{"compound": "chalcopyrite SnBeP₂", "method": "PBEsol, with HSE06's band energies", "weighted hole mobility μ(m*_DOS/me)^(3/2) [cm² V⁻¹ s⁻¹]": 130, "basal-plane hole mobility (tetragonal, trigonal or hexagonal crystal) [cm² V⁻¹ s⁻¹]": 450}